Simulation summary

Ca2SeS in P4/mmm (at 600 K) was studied in r2SCAN meta-GGA, where its 50% thermal conductivity accumulation frequency equals 76 cm^-1 and its 90% thermal conductivity accumulation frequency equals 155 cm^-1.
tetragonal AgAlGeTe4 in I-4 (T/K = 600) was studied in r²SCAN+rVV10, where its 50% thermal conductivity accumulation frequency equals 27 cm^-1 and its 90% thermal conductivity accumulation frequency equals 51 cm^-1.
15R-SiC in R3m (T/K = 600) was studied in r2SCAN meta-GGA, where its 50% thermal conductivity accumulation frequency equals 199 cm^-1 and its 90% thermal conductivity accumulation frequency equals 400 cm^-1.
Within r²SCAN+rVV10, BiGeTe3 in P-31m (at 600 K) is found to have a 50% thermal conductivity accumulation frequency of 22 cm^-1 and a 90% thermal conductivity accumulation frequency of 55 cm^-1.
cubic Cr3B7O13Cl in F-43c (T/K = 300) was studied in r²SCAN+U, where its 50% thermal conductivity accumulation frequency equals 152 cm^-1 and its 90% thermal conductivity accumulation frequency equals 701 cm^-1.
monoclinic LaPN2 in C2/c (T/K = 300) was studied in r2SCAN meta-GGA, where its 50% thermal conductivity accumulation frequency equals 55 cm^-1 and its 90% thermal conductivity accumulation frequency equals 145 cm^-1.
Within r2SCAN meta-GGA, trigonal BaTiTeO6 in P-31c (T/K = 600) is found to have a 50% thermal conductivity accumulation frequency of 58 cm^-1 and a 90% thermal conductivity accumulation frequency of 213 cm^-1.
trigonal TiP2O6F2 in P-3 (T/K = 300) was studied in r²SCAN+rVV10, where its 50% thermal conductivity accumulation frequency equals 63 cm^-1 and its 90% thermal conductivity accumulation frequency equals 348 cm^-1.
Within r2SCAN meta-GGA, hexagonal Nd3UO6Cl3 in P63/m (T/K = 300) is found to have a 50% thermal conductivity accumulation frequency of 47 cm^-1 and a 90% thermal conductivity accumulation frequency of 401 cm^-1.
Within r2SCAN meta-GGA, hexagonal TbInO3 in P63cm (T/K = 600) is found to have a 50% thermal conductivity accumulation frequency of 50 cm^-1 and a 90% thermal conductivity accumulation frequency of 121 cm^-1.
orthorhombic Hg2GeO4 in Fddd (T/K = 300) was studied in r²SCAN+rVV10, where its 50% thermal conductivity accumulation frequency equals 39 cm^-1 and its 90% thermal conductivity accumulation frequency equals 120 cm^-1.
Within r2SCAN meta-GGA, pyrochlore Lu2Ge2O7 in Fd-3m (at 600 K) is found to have a 50% thermal conductivity accumulation frequency of 65 cm^-1 and a 90% thermal conductivity accumulation frequency of 325 cm^-1.
Within r2SCAN meta-GGA, monoclinic Mg2Ge2As3P in C2 (T/K = 600) is found to have a 50% thermal conductivity accumulation frequency of 44 cm^-1 and a 90% thermal conductivity accumulation frequency of 109 cm^-1.
Within r²SCAN+rVV10, trigonal Nb3SeI3Br4 in P3m1 (T/K = 600) is found to have a 50% thermal conductivity accumulation frequency of 30 cm^-1 and a 90% thermal conductivity accumulation frequency of 71 cm^-1.
Within r²SCAN+rVV10, rhombohedral Ca4MgTe5 in R-3m (T/K = 300) is found to have a 50% thermal conductivity accumulation frequency of 52 cm^-1 and a 90% thermal conductivity accumulation frequency of 98 cm^-1.
trigonal Cs3RbK2Bi2 in P3m1 (T/K = 300) was studied in r²SCAN+rVV10, where its 50% thermal conductivity accumulation frequency equals 19 cm^-1 and its 90% thermal conductivity accumulation frequency equals 45 cm^-1.
Within r2SCAN meta-GGA, orthorhombic CaMgGe in Pnma (T/K = 600) is found to have a 50% thermal conductivity accumulation frequency of 72 cm^-1 and a 90% thermal conductivity accumulation frequency of 130 cm^-1.
Within r2SCAN meta-GGA, SrAl4O7 in C2/c (at 300 K) is found to have a 50% thermal conductivity accumulation frequency of 68 cm^-1 and a 90% thermal conductivity accumulation frequency of 306 cm^-1.
ZnMnAsO6 in P-31c (at 300 K) was studied in r²SCAN+U, where its 50% thermal conductivity accumulation frequency equals 80 cm^-1 and its 90% thermal conductivity accumulation frequency equals 210 cm^-1.
orthorhombic In3AsSe3 in Pmn21 (T/K = 300) was studied in r²SCAN+rVV10, where its 50% thermal conductivity accumulation frequency equals 37 cm^-1 and its 90% thermal conductivity accumulation frequency equals 76 cm^-1.
Within r2SCAN meta-GGA, orthorhombic NbPd2 in Immm (T/K = 300) is found to have a 50% thermal conductivity accumulation frequency of 107 cm^-1 and a 90% thermal conductivity accumulation frequency of 167 cm^-1.
Within r2SCAN meta-GGA, monoclinic ZrTeO5 in C2/c (T/K = 600) is found to have a 50% thermal conductivity accumulation frequency of 95 cm^-1 and a 90% thermal conductivity accumulation frequency of 246 cm^-1.
tetragonal TbPO4 (T/K = 600) was studied in r2SCAN meta-GGA, where its 50% thermal conductivity accumulation frequency equals 72 cm^-1 and its 90% thermal conductivity accumulation frequency equals 178 cm^-1.
wurtzite BAs in P63mc (at 600 K) was studied in r2SCAN meta-GGA, where its 50% thermal conductivity accumulation frequency equals 181 cm^-1 and its 90% thermal conductivity accumulation frequency equals 246 cm^-1.